First-principles data

1. ZrScLiON2 in Imm2: r2SCAN+rVV10 magnetic moment 0.00 μB/formula unit
2. VMoTe2Se2 in P3m1: DFT (LDA) (remark: another spin order may be lower) magnetic moment 0.64 μB/formula unit